In the lab, NH4Br (solid, Pm-3m) shows a formation enthalpy of -65.35 kcal/mol, or -0.4723 eV/atom. According to r2SCAN+D4, delta-NH4Br has a formation energy of -0.59 eV/atom.
At the r2SCAN level, KNi5 (No. 191) shows a formation energy of 0.43 eV/atom.
At the MACE-MPA-0 (machine-learned potential) level, CsH2AsO4 (No. 11) shows a formation energy of -1.53 eV/atom.
At the r2SCAN level, CaOs2B2 (No. 43) shows a formation energy of -0.31 eV/atom.
At the r2SCAN level, P2-NaCoO2 (P63/mmc) shows a formation energy of -1.57 eV/atom.
At the r2SCAN+D4 level, PCl17 (R3) shows a formation energy of -0.40 eV/atom.
At the r2SCAN level, Rb2HfF6 (No. 15) shows a formation energy of -3.70 eV/atom.
Measurements on HfIr (phase not stated) find a formation enthalpy of -196.1 kJ/mol (crystal structure not reported). According to PBE, HfIr (No. 62) has a formation energy of -0.91 eV/atom.
According to r2SCAN, Tc3N2 (No. 166) has a formation energy of -0.13 eV/atom.
According to PBEsol, TiW3Al2C2 (No. 156) has a formation energy of -0.28 eV/atom.
At the r2SCAN level, Mg2As2O7 (No. 5) (spin-unpolarized) shows a formation energy of -2.05 eV/atom.
According to PET-OMat-S (machine-learned potential), PdNiGe2 (Pmn21) has a formation energy of -0.33 eV/atom.